DFT results

MACE-MPA-0 (machine-learned potential) gives ZrFeH2 (Cmcm) a cell volume (16 atoms) of 144.5 Å³.
OFR2 predicts that cubic Ag1 Mg1 Pd1 Y1 (F-43m) has a cell volume (16 atoms) of 312.2 Å³ and a volume per atom of 19.52 Å³.
r2SCAN+rVV10 gives triclinic tin(II) sulfate (SnSO4) (P-1) a volume of the conventional unit cell (12 atoms) of 168.2 Å³ and a volume per atom of 14.02 Å³.
r²SCAN predicts that orthorhombic Al3 As2 B1 Sb2 (Amm2) has a unit-cell volume (Z = 2) of 376.7 Å³.